We ran r²SCAN on cadmium dolomite (Mg0.5Cd0.5CO3) and found that its stiffness coefficient c11 is 233 GPa, its stiffness coefficient c12 is 89.1 GPa, its stiffness coefficient c13 is 72.8 GPa, its stiffness coefficient c33 is 127 GPa, its stiffness coefficient c44 is 43.6 GPa and its stiffness coefficient c14 is 17.4 GPa.
We ran r²SCAN on barium ethanedioate (#2) and found that its stiffness coefficient c44 is 25.6 GPa, its stiffness coefficient c55 is 23.2 GPa, its stiffness coefficient c66 is 19.0 GPa, its stiffness coefficient c14 is 5.1 GPa, its stiffness coefficient c15 is -12.4 GPa and its stiffness coefficient c16 is -1.8 GPa.
When Nb6W intermetallic (#148) is calculated with r²SCAN, the stiffness coefficient c11 is 232 GPa, the stiffness coefficient c12 is 165 GPa, the stiffness coefficient c13 is 180 GPa, the stiffness coefficient c33 is 205 GPa, the stiffness coefficient c44 is 45.8 GPa and the stiffness coefficient c14 is -11.1 GPa.
When Pd3Zn4 intermetallic (#71) is calculated with r²SCAN, the stiffness coefficient c11 is 212 GPa, the stiffness coefficient c12 is 146 GPa, the stiffness coefficient c13 is 101 GPa, the stiffness coefficient c22 is 163 GPa, the stiffness coefficient c23 is 136 GPa and the stiffness coefficient c33 is 212 GPa.
We ran r²SCAN on Mg2Ag5Al3 intermetallic (#12) and found that its stiffness coefficient c11 is 133 GPa, its stiffness coefficient c12 is 40.7 GPa, its stiffness coefficient c13 is 70.4 GPa, its stiffness coefficient c22 is 152 GPa, its stiffness coefficient c23 is 77.5 GPa and its stiffness coefficient c33 is 97.6 GPa.
We ran r²SCAN on Cu2Au3Zn2 intermetallic (#12) and found that its stiffness coefficient c11 is 185 GPa, its stiffness coefficient c12 is 127 GPa, its stiffness coefficient c13 is 127 GPa, its stiffness coefficient c22 is 199 GPa, its stiffness coefficient c23 is 87.7 GPa and its stiffness coefficient c33 is 162 GPa.
We ran r2SCAN+rVV10 on CsNaHgSe2 (Cmme) and found that its stiffness coefficient c44 is 10.5 GPa, its stiffness coefficient c55 is 11.0 GPa and its stiffness coefficient c66 is 7.2 GPa.
We ran r2SCAN+rVV10 on C4H3KN2O2S (P2/c) and found that its stiffness coefficient c46 is 2.4 GPa.
We ran r2SCAN+rVV10 on platinum tin sulfide (PtSnS4) (#10) and found that its stiffness coefficient c11 is 170 GPa, its stiffness coefficient c12 is 41.4 GPa, its stiffness coefficient c13 is 17.8 GPa, its stiffness coefficient c22 is 174 GPa, its stiffness coefficient c23 is 19.0 GPa and its stiffness coefficient c33 is 27.9 GPa.
When Dy5Pd2In4 (Pbam) is calculated with r²SCAN, the stiffness coefficient c44 is 42.2 GPa, the stiffness coefficient c55 is 51.2 GPa and the stiffness coefficient c66 is 40.7 GPa.
We ran r²SCAN on half-Heusler LiAuSb and found that its stiffness coefficient c11 is 70.2 GPa, its stiffness coefficient c12 is 58.0 GPa and its stiffness coefficient c44 is 6.9 GPa.
When Na2Cr2TiS6 (C2/m) is calculated with r²SCAN, the stiffness coefficient c44 is 23.5 GPa, the stiffness coefficient c55 is 22.2 GPa, the stiffness coefficient c66 is 49.8 GPa, the stiffness coefficient c15 is -6.8 GPa, the stiffness coefficient c25 is 9.7 GPa and the stiffness coefficient c35 is 0.4 GPa.
When Ca2CoSi2O7 (P-421m) is calculated with r2SCAN+U, the stiffness coefficient c11 is 148 GPa, the stiffness coefficient c12 is 95.9 GPa, the stiffness coefficient c13 is 56.9 GPa, the stiffness coefficient c33 is 159 GPa, the stiffness coefficient c44 is 23.7 GPa and the stiffness coefficient c66 is 55.5 GPa.
We ran r²SCAN on Mg5Ag4Al intermetallic (#123) and found that its stiffness coefficient c11 is 80.4 GPa, its stiffness coefficient c12 is 61.4 GPa, its stiffness coefficient c13 is 62.2 GPa, its stiffness coefficient c33 is 72.8 GPa, its stiffness coefficient c44 is 57.5 GPa and its stiffness coefficient c66 is 50.4 GPa.
We ran r²SCAN on Ta3AsS3 (#176) and found that its stiffness coefficient c11 is 155 GPa, its stiffness coefficient c12 is 51.7 GPa, its stiffness coefficient c13 is 89.8 GPa, its stiffness coefficient c33 is 195 GPa and its stiffness coefficient c44 is 76.7 GPa.
We ran r²SCAN on PdV3S6 (P-1) and found that its stiffness coefficient c11 is 123 GPa, its stiffness coefficient c12 is 32.9 GPa, its stiffness coefficient c13 is 48.3 GPa, its stiffness coefficient c22 is 128 GPa, its stiffness coefficient c23 is 49.1 GPa and its stiffness coefficient c33 is 107 GPa.
When C16H15N3 (P-1) is calculated with r2SCAN+rVV10, the stiffness coefficient c11 is 28.1 GPa, the stiffness coefficient c12 is 5.9 GPa, the stiffness coefficient c13 is 9.9 GPa, the stiffness coefficient c22 is 15.3 GPa, the stiffness coefficient c23 is 11.1 GPa and the stiffness coefficient c33 is 16.2 GPa.
We ran r²SCAN on uranium rhodium silicide (URhSi) (#62) and found that its stiffness coefficient c11 is 230 GPa, its stiffness coefficient c12 is 89.7 GPa, its stiffness coefficient c13 is 113 GPa, its stiffness coefficient c22 is 184 GPa, its stiffness coefficient c23 is 87.7 GPa and its stiffness coefficient c33 is 170 GPa.
When Y4AsTeSe2 (#10) is calculated with r2SCAN+rVV10, the stiffness coefficient c11 is 137 GPa, the stiffness coefficient c12 is 41.4 GPa, the stiffness coefficient c13 is 57.0 GPa, the stiffness coefficient c22 is 137 GPa, the stiffness coefficient c23 is 58.3 GPa and the stiffness coefficient c33 is 118 GPa.
We ran r²SCAN on Nd3FeGaS7 (P63) and found that its stiffness coefficient c11 is 102 GPa, its stiffness coefficient c12 is 41.0 GPa, its stiffness coefficient c13 is 48.9 GPa, its stiffness coefficient c33 is 82.2 GPa and its stiffness coefficient c44 is 34.2 GPa.
When Pd4Ag5 (I4/mmm) is calculated with r²SCAN, the stiffness coefficient c11 is 208 GPa, the stiffness coefficient c12 is 78.8 GPa, the stiffness coefficient c13 is 120 GPa, the stiffness coefficient c33 is 168 GPa, the stiffness coefficient c44 is 64.2 GPa and the stiffness coefficient c66 is 25.2 GPa.
We ran r²SCAN on RbNaNiAs2 (Cmcm) and found that its stiffness coefficient c11 is 51.8 GPa, its stiffness coefficient c12 is 13.0 GPa, its stiffness coefficient c13 is 12.9 GPa, its stiffness coefficient c22 is 53.3 GPa, its stiffness coefficient c23 is 25.3 GPa and its stiffness coefficient c33 is 51.4 GPa.
When tantalum molybdenum sulfide (TaMoS4) (#35) is calculated with r2SCAN+rVV10 (remark: elastically unstable), the stiffness coefficient c11 is 221 GPa, the stiffness coefficient c12 is 11.2 GPa, the stiffness coefficient c13 is 54.2 GPa, the stiffness coefficient c22 is 47.6 GPa, the stiffness coefficient c23 is 4.1 GPa and the stiffness coefficient c33 is 217 GPa.
We ran r2SCAN+U on Mn2P4O13 (#14) and found that its stiffness coefficient c46 is 6.1 GPa.